According to TASK, CaZn4Se5 (space group I-4m2) has a hole mass (harmonic mean over directions) of 0.792 m_e.
According to PBEsol, BaO3SSr5Te2 (space group Cm) has a hole mass (harmonic mean over directions) of 0.392 m_e, a shear modulus (Hill average) of 24.03 GPa, a Young's modulus (Hill average) of 62.19 GPa, a Poisson's ratio (Hill average) of 0.294 and a longitudinal speed of sound in a polycrystal of 4.075 km/s.
At the LDA (VWN) level, Ac2Br2Si (space group P-3m1) (remark: doubtful: the gap is so narrow that the bands may be inverted) shows a hole mass (harmonic mean over directions) of 0.464 m_e.
According to MVS, CuGaHg2S2Se2 (space group P1) has a hole mass (harmonic mean over directions) of 0.356 m_e.
At the TASK level, CaZrH6 (space group Fm-3m) shows a hole mass (harmonic mean over directions) of 1.100 m_e.
At the HSE06+D3 level, CdBi2S4 (space group R-3m) (+1.5% uniaxial strain along [1-100], other dimensions held) (remark: doubtful) shows a hole mass (harmonic mean over directions) of 0.492 m_e.
At the LDA level, AgCdGeNaSe4 (space group I-4) (remark: doubtful) shows a hole mass (harmonic mean over directions) of 0.677 m_e.
At the WC level, ordered Hg0.25Mg0.75S0.5Te0.5 (space group P3m1) shows a hole mass (harmonic mean over directions) of 0.261 m_e.